{"formula": "FeNi2Al3", "sg": "P4/mmm", "xc": "DFT (r2SCAN)", "unit cell volume (6 atoms) [Å³]": 70.80}
{"formula": "ZnZr3N", "sg": "Cmcm", "xc": "DFT-LDA", "conventional cell volume (20 atoms) [Å³]": 324.6}
{"formula": "Mg2Hg2CdTe5", "sg": "R3m", "xc": "PET-OMAD-S (machine-learned potential)", "conventional cell volume (hexagonal axes, 30 atoms) [Å³]": 1021}
{"formula": "HfLi2F6", "sg": "P-31m", "xc": "SevenNet-l3i5+D3(BJ) (machine-learned potential)", "unit-cell volume [Å³]": 99.49, "number of formula units Z": 1}